Calculated properties

- In$_{3}$AlN$_{2}$P$_{2}$ (space group Amm2): rev-vdW-DF2 cell volume 308.7 Å³, number of atoms in the cell 16